With r²SCAN+rVV10, we obtain for Sn₃Se₂S₂ in C2/m an electrons per atom (filled shells, Sn 5s) of 1.6, a band centre from the valence band top (filled shells, Sn 5s) of -6.15 eV, an electrons per atom (filled shells, Sn 5p) of 1.9, an electrons per atom (filled shells, Se 4p) of 4.5, a band centre from the valence band top (filled shells, Se 4p) of -2.27 eV and an electrons per atom (filled shells, S 3p) of 4.6.
Calculations on a nitrogen–magnesium defect pair (N_O–Mg_In) in cubic indium oxide with r2SCAN (remark: at or just beyond a band edge in HSE06) yield a transition level above valence band (-1/-2) of 1.96 eV.
With r2SCAN, we obtain for SrMg₆Zn₃ in P2₁/m a mean Bader basin volume (Sr) of 21.8 Å³, a mean Bader basin volume (Mg) of 11.4 Å³ and a mean Bader basin volume (Zn) of 43.9 Å³.
With vdW-DF-C09, we obtain for LuGaB₂O₅N in P1 (middle pair) (remark: doubtful: it includes the strain energy of another functional's geometry) an interaction energy of the pair (negative for attraction) of 0.021 eV.
Calculations on La2Cu(SeO3)4 in P21/c with r²SCAN+U+rVV10 yield a volume of 15.4 Å³ per atom.
With LDA, we obtain for GaAlBP3 in Cm (on the lattice of GaAlBAs3) an electron effective mass of 0.35 electron masses.
Calculations on a film of cubic NdB₆(111) on tetragonal LaOF(100) with r²SCAN+rVV10 yield a shortest distance across of 2.32 Å and an interface dipole of 1.94 eV.
With HSE06+D3(BJ), we obtain for CdBiSbF₈ in Cm (cell parameters taken from MgBiSbF₈) (remark: without LO-TO splitting) a highest zone-center phonon of 572 cm⁻¹.
Calculations on TiSnPtSe₆ in P312 with optB88-vdW yield a lowest optical phonon at the zone centre (negative if imaginary) of -89.07 cm⁻¹.
With HSE06, we obtain for zinc replacing gallium (Zn_Ga) in amorphous Ga₀.₄O₀.₆ (site-averaged) (remark: this method missed its lab check; a learned potential made the glass) a vertical level above valence band (charge 0 to -1) of 2.93 eV and a vertical level below conduction band (charge 0 to -1) of 0.84 eV.
With r2SCAN, we obtain for NaAgV₂O₄F₄ in P2/c a calculated band gap of 1.98 eV.
Calculations on Cu₃ZrS₄ in Amm2 with r2SCAN yield a volume of 18.0 Å³ per atom.
With r2SCAN, we obtain for LiSc₂Cl₆ in R3 an effective density of valence states at 300 K of 1e+20 per cm³.
With mBJ, we obtain for C₁₈H₁₀Cl₂O₂S₂ in P1̄ (remark: doubtful) an electron effective mass of 7.13 electron masses.
With SCAN+rVV10, we obtain for Al₄TiGeO₁₀ in Amm2 a calculated widest gap near the Fermi level of 3.781 eV and a calculated gap between filled and empty levels of 3.781 eV.
With r2SCAN, we obtain for W₂MoMnB₄ in Pmm2 a states at the Fermi level per eV per atom of its element (W 5d) of 0.46, a states at the Fermi level per eV per atom of its element (Mo 4d) of 0.48, a states at the Fermi level per eV per atom of its element (Mn 3d) of 0.64 and a states at the Fermi level per eV per atom of its element (B 2p) of 0.074.
With r2SCAN, we obtain for CaLaNi₈C₂ in P6/mmm a mean Bader basin volume (Ca) of 11.4 Å³, a mean Bader basin volume (La) of 19.9 Å³, a mean Bader basin volume (Ni) of 12.4 Å³ and a mean Bader basin volume (C) of 8.5 Å³.
Calculations on Mg₁₄MnVO₁₆ in P4/mmm with r²SCAN+U yield a hole mass (along c) of 33 m_e.
Calculations on tantalum hemicarbide in Pnma with r2SCAN yield a states at the Fermi level of 0.18 per eV per atom.
With DD-RSH-CAM, we obtain for In₃BP₄ in P4̄m2 a calculated smallest direct gap of 0.869 eV.
With MACE-MPA-0 (machine-learned potential), we obtain for TaNb3As2P2 in Cm (-3.6% biaxial strain in the (001) plane, other dimensions held) a lowest optical phonon at the zone centre (negative if imaginary) of 121.8 cm⁻¹.
With PBEsol, we obtain for La₂Ag₂AlInGa₄ in Pmm2 a bulk modulus of 80 GPa.
Calculations on Zr₄VRu₅ in P4/mmm with r2SCAN yield a largest spin moment within a sphere of 1.12 μB.
With HSE06, we obtain for SrYAgTe₂Se in Cmcm a calculated band gap of 1.58 eV.
Calculations on a chemically disordered alloy of Ag₀.₂₃₃Cu₀.₇₆₇GaO₂ in R3̄m with HSE06 yield a calculated band gap with spin-orbit coupling of 2.27 eV, a least direct gap at the points calculated of 3.62 eV and a calculated gap bowing of 0.48 eV.
With r²SCAN+U, we obtain for Sr₃Fe₂(SeO₃)₆ in R3̄c a rms displacement along one axis at 298 K (Sr) of 0.097 Å, a rms displacement along one axis at 298 K (Fe) of 0.085 Å, a rms displacement along one axis at 298 K (Se) of 0.092 Å and a rms displacement along one axis at 298 K (O) of 0.110 Å.
With r²SCAN+U, we obtain for thallium cobaltinitrite in Fm3̄ a gap slope with pressure of -207 meV/GPa, a calculated gap slope with log volume of 5.69 eV, a calculated least direct gap slope with log volume of 5.29 eV and a hydrostatic bulk modulus of 27.5 GPa.
Calculations on BaFeCr₂O₈ in P1̄ with r²SCAN+U yield an energy above hull of 56 meV/atom and a density of 3.91 g/cm³.
With r²SCAN+rVV10, we obtain for C₂₀H₁₆N₂O₈ in P1̄ an elastic constant (C44) of 8.9 GPa, an elastic constant (C55) of 7.0 GPa, an elastic constant (C66) of 10.4 GPa, an elastic constant (C14) of 0.6 GPa, an elastic constant (C15) of 1.2 GPa and an elastic constant (C16) of -3.1 GPa.
With r2SCAN, we obtain for ScPtAl₅ in P4/mmm a volume of 17.2 Å³ per atom.
With r²SCAN+rVV10, we obtain for a film of cubic TiCoSb(110) on TiO₂(110) (P4₂/mnm) a work of separation of 1.14 J/m², a shortest distance across of 1.97 Å and an interface dipole of -0.830 eV.
With PBEsol, we obtain for Ba₂Y₂O₅ in Ima2 a static dielectric constant of 18.6.